Simulation summary

## MgCuAuGa (F-43m)
r²SCAN results
avg. Bader charge (Mg): 1.63 e
avg. Bader charge (Cu): -0.33 e
avg. Bader charge (Au): -1.48 e
avg. Bader charge (Ga): 0.18 e

## tetragonal Al<sub>2</sub>Hf<sub>3</sub> (P4<sub>2</sub>/mnm)
r²SCAN results
interband ε<sub>2</sub> at 0.5 eV: 82
interband ε<sub>2</sub> at 0.75 eV: 41
interband ε<sub>2</sub> at 1 eV: 36
interband ε<sub>2</sub> at 1.25 eV: 23
interband ε<sub>2</sub> at 1.5 eV: 20
interband ε<sub>2</sub> at 2 eV: 14

## triclinic C<sub>4</sub>H<sub>14</sub>N<sub>2</sub>O<sub>16</sub>Se<sub>6</sub>Zn<sub>2</sub> (P-1)
r²SCAN+rVV10 results
effective mass of electrons: 2.20 mₑ

## rhombohedral ZrHf<sub>2</sub>C<sub>2</sub> (R-3m)
DFT-LDA results
density of states within about 0.2 eV of the Fermi energy: 0.428 states/eV per atom

## tetragonal Zn<sub>2</sub>MnBa<sub>2</sub>P<sub>2</sub>O<sub>2</sub> (I4/mmm), at the lattice parameters of Ba<sub>2</sub>MnZn<sub>2</sub>As<sub>2</sub>O<sub>2</sub>
GGA-PBEsol results
theoretical band gap: 0.00 eV

## tetragonal Au<sub>4</sub>NiMg<sub>2</sub> (I4/mmm), neutral Ni-on-Au antisite defect, 28-site supercell
GGA-PBEsol results
density of states within about 0.4 eV of the Fermi energy: 0.341 states/eV per atom

## orthorhombic NiCoSi (Pnma)
r²SCAN results
r.m.s. amplitude of vibration of silicon parallel to the a axis at 298 K: 0.080 Å
r.m.s. amplitude of vibration of silicon parallel to the b axis at 298 K: 0.061 Å
rms vibrational amplitude of silicon in the c direction at 298 K: 0.069 Å

## Sr2Rh4BiSb3 (P-4m2)
r²SCAN results
Sr 4d PDOS at E<sub>F</sub> (states/eV/Sr atom): 0.38
Rh 4d PDOS at E<sub>F</sub> (states/eV/Rh atom): 0.71
Bi 6s PDOS at E<sub>F</sub> (states/eV/Bi atom): 0.088
Bi 6p PDOS at E<sub>F</sub> (states/eV/Bi atom): 0.33
Sb 5s PDOS at E<sub>F</sub> (states/eV/Sb atom): 0.045
Sb 5p PDOS at E<sub>F</sub> (states/eV/Sb atom): 0.43

## monoclinic AuNa<sub>5</sub>Se<sub>12</sub> (P2<sub>1</sub>)
HSE results
theoretical band gap: 1.53 eV

## monoclinic Ga<sub>2</sub>InP<sub>3</sub> (Cc)
HSE06 with spin-orbit coupling where it matters, averaged at 300 K, over all directions results
avg. m<sub>h</sub>* at the HSE06 level: 0.51 mₑ

## monoclinic AuPdV (C2/c)
r²SCAN results
ΔH<sub>f</sub>: -0.26 eV atom⁻¹

## trigonal ZrTi<sub>2</sub>Sr<sub>3</sub>O<sub>9</sub> (P-3m1), -1.2% equibiaxial strain in (0001)
r²SCAN results
strain perpendicular to the (0001) plane: 0.912 %

## rhombohedral FrBiS<sub>2</sub>O<sub>8</sub> (R-3)
r²SCAN results
per-atom electron population of the occupied Bi(6s) states: 1.9
centroid of the occupied Bi 6s PDOS (E<sub>VBM</sub> = 0): -8.04 eV
per-atom electron population of the occupied Bi(6p) states: 1.1
centroid of the occupied Bi 6p PDOS (E<sub>VBM</sub> = 0): -5.36 eV
per-atom electron population of the occupied S(3p) states: 1.2
centroid of the occupied S 3p PDOS (E<sub>VBM</sub> = 0): -6.08 eV

## orthorhombic TlIn<sub>3</sub>O<sub>8</sub>H<sub>5</sub>F (Pmn2<sub>1</sub>)
DD-RSH-CAM results
theoretical electronic band gap from the dielectric-dependent range-separated hybrid DD-RSH-CAM: 3.95 eV

## AlCl3 (C2/m), at 600 K
r²SCAN+rVV10 results
median velocity of phonons carrying heat along the best-conducting direction: 2.5 km/s
median lifetime of heat-carrying phonons along the direction of highest thermal conductivity: 3.8 ps

## tetragonal CuMo<sub>2</sub>Ti<sub>3</sub> (P4/mmm)
GGA-PBEsol results
ΔH<sub>f</sub>: -0.11 eV atom⁻¹

## Cd2HgS2Te (Imm2), (100) surface, 12.9 Å film
GGA-PBEsol results
surface ionisation energy: 5.48 eV

## orthorhombic ZnErCsSe<sub>3</sub> (Cmcm)
HSEsol results
ΔH<sub>f</sub>: -1.62 eV atom⁻¹

## Ge (110) contacted by CaPb<sub>3</sub>
r²SCAN with HSE06 band edges results
remark: this method failed its lab check
electron barrier height: 0.73 eV
hole barrier height: -0.08 eV

## trigonal CoFe<sub>2</sub>VTa<sub>2</sub>Sb<sub>3</sub> (P3m1), j: 0.3, double counting: fixed, bands: r2scan, kelvin: 600
r²SCAN+DMFT at 600 K with J = 0.3 eV and a fixed double counting results
magnetic-ion contribution to the states at the poorer edge of the DMFT gap (0 if there is no gap or a wide band sets it): 0.00 %

## AlTa<sub>2</sub>C MAX phase, XPS C 1s signal, reference: graphite, in space group 194
r²SCAN results
core-level binding energy referenced to the Fermi level: 283.16 eV
ΔBE: -1.24 eV
initial-state shift: -0.16 eV
core-hole screening contribution to the binding energy shift: -1.08 eV

## rhombohedral Li<sub>5</sub>Cl<sub>4</sub>F (R-3m)
PET-MAD-S 1.6 (machine-learned potential) results
remark: doubtful: the cell is unstable against strain in DFT
elastic stiffness constant C<sub>11</sub>: 47.00 GPa
elastic stiffness constant C<sub>12</sub>: 48.96 GPa
elastic stiffness constant C<sub>13</sub>: 18.93 GPa
elastic stiffness constant C<sub>33</sub>: 71.07 GPa
elastic stiffness constant C<sub>44</sub>: 20.95 GPa

## monoclinic Fe<sub>2</sub>Y<sub>2</sub>C<sub>3</sub> (C2/m)
r²SCAN results
Y 4d PDOS at E<sub>F</sub> (states/eV/Y atom): 0.40
Fe 3d PDOS at E<sub>F</sub> (states/eV/Fe atom): 0.63
C 2p PDOS at E<sub>F</sub> (states/eV/C atom): 0.18

## double perovskite calcium magnesium tungstate, at 300 kelvin
r²SCAN results
phonon frequency below which 50% of the heat is carried: 72 1/cm
phonon frequency below which 90% of the heat is carried: 209 1/cm

## lithiomarsturite (LiCa<sub>2</sub>Mn<sub>2</sub>Si<sub>5</sub>O<sub>15</sub>H)
r²SCAN+U results
theoretical band gap: 3.81 eV

## K2SCl4 (I4/mmm)
r²SCAN+rVV10 shifted to the HSE06 gap results
direct optical absorption onset E<sub>onset</sub> at 1 μm⁻¹: 4.13 eV
theoretical absorption edge offset above E<sub>g</sub>: 0.70 eV
direct optical absorption onset E<sub>onset</sub> at 10 μm⁻¹: 4.51 eV
α at 589 nm (direct transitions only): 0.00 per μm
ideal solar cell efficiency for a 0.5 μm thick absorber with direct absorption only: 0.4 %

## monoclinic AgNI (P2<sub>1</sub>/c)
r²SCAN+rVV10 results
E<sub>hull</sub>: 23 meV per atom
cohesion energy: 3.31 eV atom⁻¹
crystal density: 4.86 g cm⁻³
ΔH<sub>f</sub> (incl. SOC): -0.164 eV atom⁻¹

## Co3Cu2Ga8 (Cmmm)
r²SCAN results
V<sub>zz</sub>(Cu): -0.60 ×10²¹ V/m²
(V<sub>xx</sub> − V<sub>yy</sub>)/V<sub>zz</sub> at the Cu site: 0.46
magnitude of the Cu quadrupole coupling constant: 3.20 MHz
maximum copper nuclear quadrupole resonance (NQR) frequency: 1.65 MHz

## tetragonal scheelite bismuth vanadium tetraoxide (I4<sub>1</sub>/a), interstitial H, defect formation energy minimized over growth conditions
r²SCAN with HSE06 band edges results
ΔE<sub>f</sub>(q = +1) with the Fermi energy at the VBM: -1.33 eV
ΔE<sub>f</sub>(q = 0) with the Fermi energy at the VBM: 1.10 eV
ΔE<sub>f</sub>(q = -1) with the Fermi energy at the VBM: 5.00 eV

## Mg5SeS4 (I4/mmm), at 600 K
r²SCAN results
κ<sub>lat</sub> (a axis): 4.0 W m⁻¹ K⁻¹
κ<sub>lat</sub> (b axis): 4.0 W m⁻¹ K⁻¹
lattice part of the thermal conductivity along c: 3.0 W m⁻¹ K⁻¹

## orthorhombic Cu<sub>5</sub>Pd<sub>6</sub>P (Immm)
r²SCAN results
Fermi-level density of states: 0.28 per eV per atom

## orthorhombic AlIn<sub>7</sub>PAs<sub>7</sub> (Pmm2), neutral P-on-In antisite defect (site 4 of 7), 32-site supercell
HSE results
theoretical energy gap between occupied and unoccupied states: 0.000 eV